Calculated properties

We ran r²SCAN+rVV10 on Fe2SBr2 (C2/m, monoclinic) and found that its unit-cell volume is 1792 Å³ and its number of atoms in the cell is 80. We ran HSE06 on Ca12Al14O33 (I-4, tetragonal) and found that its unit-cell volume is 1718 Å³ and its number of atoms in the cell is 118.